compound  method  interfacial normal stiffness [GPa/nm]  tangential stiffness [GPa/nm]  gap between the layers' outermost nuclei [Å]
bilayer ZrS₃  r2SCAN+rVV10  62.6  18.4  3.026